Simulation summary

K3LuIr2O9 (P63/mmc); r2SCAN meta-GGA; mean Bader basin volume (K) 18.0 Å³; mean Bader basin volume (Lu) 11.6 Å³; mean Bader basin volume (Ir) 10.7 Å³; mean Bader basin volume (O) 14.1 Å³
TiMg₂SiN₄ (Pmn2₁, orthorhombic), biaxially strained by +0.5% in the (001) plane; GGA-PBEsol; volume 11.5 Å³/atom
ZnNi₃Ce₂Si₄ (P4̄m2, tetragonal); r2SCAN meta-GGA; formation energy -0.76 eV/atom
Ag₂NiMg₅ (Pbam, orthorhombic); r2SCAN meta-GGA; width of hyperbolic range 0.00 eV; mean interband ε2 from 800 to 2500 nm 32